compound, space group, system, theory, remark, result
monoclinic HfO2, "P21/c, no. 14", Hf-site Sr complexed with Hf-site Sr, PBE0, the host may rearrange around Sr_Hf–Sr_Hf(-2), (2−/4−) CTL above the VBM 2.56 eV
LaTa3O9 (lanthanum tantalum oxide), "Pnma, no. 62", "O vacancy, site 8d at 0.03 0.03 0.16", DD-RSH-CAM, -, (2+/0) CTL above the VBM 4.36 eV; (2+/0) CTL below the CBM 0.92 eV
CsLiHgTe2 (cesium lithium mercury telluride), "I-4m2, no. 119", Li vacancy, DD-RSH-CAM, further charges may be stable, (0/−) CTL above the VBM 0.16 eV; (0/−) CTL below the CBM 1.79 eV
InGaZnO4, P2/m, "F on O's site next to W on In's site, an ordered alloy", DFT-r2SCAN, F_O–W_In(+4) may not be converged, (4+/3+) CTL above the VBM 0.90 eV
GaAlP2, P-4m2, Si on Al's site, r2SCAN with HSE06 band edges, -, (+/0) CTL above the VBM 2.22 eV; (+/0) CTL below the CBM 0.06 eV
wurtzite GaN, -, N-site F complexed with Ga-site Sc, DFT-r2SCAN, -, (2+/0) CTL above the VBM 1.98 eV
α-Al2O3, -, Al-site C complexed with Al-site Y, DFT-r2SCAN, C_Al–Y_Al(-3) can rearrange into a lower defect; C_Al–Y_Al(-3) is lower with its parts further apart; C_Al–Y_Al(-3) has rearranged away from the named sites, (−/3−) CTL above the VBM 5.32 eV
SrLaSbTe, "R3m, no. 160", La-on-Sr antisite defect, r2SCAN+rVV10 with HSE06 band edges, -, (+/0) CTL above the VBM 0.90 eV; (+/0) CTL below the CBM 0.01 eV
AgCuGa2Se4 (silver copper gallium selenide), "I-4, no. 82", Se self-interstitial, r2SCAN with HSE06 band edges, -, (+/0) CTL above the VBM 0.27 eV; (+/0) CTL below the CBM 1.03 eV
orthorhombic BaTiO3, -, "O-site N, site 4e at 0.5 0.24 0.27", DFT-HSE06, "By its imaginary polar vibration the perfect crystal would distort at 0 K, and these numbers are for the undistorted form", (3+/2+) CTL above the VBM 1.67 eV; (3+/2+) CTL below the CBM 2.25 eV
bixbyite Sc2O3, -, O vacancy, DFT-HSE06, at or just beyond a band edge in HSE06, (−/2−) CTL above the VBM 5.73 eV; (−/2−) CTL below the CBM -0.04 eV
BaNdGaO4 (barium neodymium gallium oxide), "P212121, no. 19", Ga-site vanadium, DFT-HSE06, 4f levels left out, (2+/+) CTL above the VBM 2.37 eV; (2+/+) CTL below the CBM 3.11 eV; (+/0) CTL above the VBM 3.36 eV; (+/0) CTL below the CBM 2.11 eV; (0/2−) CTL above the VBM 4.62 eV; (0/2−) CTL below the CBM 0.86 eV
Mg2ZnSeS2, Cmc21, S vacancy, DD-RSH-CAM, -, (2+/0) CTL above the VBM 2.55 eV; (2+/0) CTL below the CBM 2.14 eV; (0/−) CTL above the VBM 4.38 eV; (0/−) CTL below the CBM 0.31 eV
Ba3Y2O6, I4/mmm, interstitial O, r2SCAN with HSE06 band edges, further charges may be stable, (0/2−) CTL above the VBM 1.10 eV; (0/2−) CTL below the CBM 2.89 eV
4H-SiC, P63mc, P on Si's site next to interstitial C, DFT-r2SCAN, -, (3+/2+) CTL above the VBM -0.15 eV; (2+/+) CTL above the VBM 0.37 eV; (+/0) CTL above the VBM 1.27 eV; (0/−) CTL above the VBM 1.70 eV
C40 CrSi2, P6222, As on Si's site, DFT-HSE06, -, (+/0) CTL above the VBM 0.91 eV; (+/0) CTL below the CBM 0.47 eV
RhSF, P3m1, Br on S's site, r2SCAN+rVV10 with HSE06 band edges, -, (+/0) CTL above the VBM 1.33 eV; (+/0) CTL below the CBM 0.72 eV
Ba3Te2O9, "P63/mmc, no. 194", interstitial H, DD-RSH-CAM, -, (+/−) CTL above the VBM 4.56 eV; (+/−) CTL below the CBM 1.75 eV
Ba2Ca(BO3)2, "C2/m, no. 12", Ba-on-Ca antisite defect, DD-RSH-CAM, -, (0/−) CTL above the VBM 6.93 eV; (0/−) CTL below the CBM 0.88 eV; (−/2−) CTL above the VBM 7.49 eV; (−/2−) CTL below the CBM 0.32 eV
orthorhombic perovskite SrZrO3, "Pnma, no. 62", O self-interstitial, DFT-HSE06, further charges may be stable, (2+/0) CTL above the VBM 0.62 eV; (2+/0) CTL below the CBM 4.70 eV; (0/2−) CTL above the VBM 2.76 eV; (0/2−) CTL below the CBM 2.56 eV
Ga3AlP4 (gallium aluminum phosphide), "P-43m, no. 215", P vacancy, DFT-HSE06, further charges may be stable, (3+/+) CTL above the VBM 0.31 eV; (3+/+) CTL below the CBM 1.98 eV; (+/−) CTL above the VBM 1.29 eV; (+/−) CTL below the CBM 1.00 eV; (−/3−) CTL above the VBM 2.11 eV; (−/3−) CTL below the CBM 0.18 eV
CdGeAsP, "Cc, no. 9", P-site O, r2SCAN with HSE06 band edges, -, (+/0) CTL above the VBM 0.52 eV; (+/0) CTL below the CBM 0.51 eV; (0/−) CTL above the VBM 0.55 eV; (0/−) CTL below the CBM 0.48 eV
CdZnSe2, P3m1, Tm on Cd's site, DFT-HSE06, 4f levels left out, (+/0) CTL above the VBM 1.74 eV; (+/0) CTL below the CBM 0.02 eV
AgIn2SbTe2, "Cmc21, no. 36", Ag-site Dy, DFT-HSE06, further charges may be stable; 4f levels left out, (2+/0) CTL above the VBM 0.42 eV; (2+/0) CTL below the CBM 0.05 eV
CaAgBi intermetallic, "P63mc, no. 186", Ag vacancy, DFT-HSE06, -, (0/−) CTL above the VBM 0.00 eV; (0/−) CTL below the CBM 0.13 eV
GeAsS, "Pnna, no. 52", S-site F, DFT-HSE06, further charges may be stable, (+/−) CTL above the VBM 1.53 eV; (+/−) CTL below the CBM 1.05 eV
K4(H2P2O7)2·H2O, "C2/c, no. 15", "O-site F, site 4e at 0 0.5 0.25", DFT-HSE06, -, (+/−) CTL above the VBM 4.60 eV; (+/−) CTL below the CBM 2.52 eV
ZnS (zinc sulfide), "P3m1, no. 156", "S-on-Zn antisite defect, site 1b at 1/3 2/3 0.13", DFT-HSE06, -, (−/2−) CTL above the VBM 2.06 eV; (−/2−) CTL below the CBM 1.32 eV
HgCdSeS, "R3m, no. 160", Hg vacancy, DFT-HSE06, further charges may be stable, (2+/0) CTL above the VBM 0.30 eV; (2+/0) CTL below the CBM 0.39 eV; (0/2−) CTL above the VBM 0.48 eV; (0/2−) CTL below the CBM 0.21 eV
AgGaSiS4, "I-4, no. 82", Ag vacancy, DFT-HSE06, further charges may be stable, (+/0) CTL above the VBM 0.06 eV; (+/0) CTL below the CBM 3.50 eV; (0/−) CTL above the VBM 0.09 eV; (0/−) CTL below the CBM 3.47 eV
Ba(N3)2, "P21/m, no. 11", "N-site Si, site 2e at 0.35 0.25 0.89", DD-RSH-CAM, -, (3+/2+) CTL above the VBM 2.27 eV; (3+/2+) CTL below the CBM 4.58 eV; (0/−) CTL above the VBM 3.67 eV; (0/−) CTL below the CBM 3.18 eV
Ba2MgBi2 intermetallic, "Cmc21, no. 36", "Bi-site Te, site 4a at 0 0.44 0.79", DFT-HSE06, further charges may be stable, (+/0) CTL above the VBM 0.95 eV; (+/0) CTL below the CBM 0.00 eV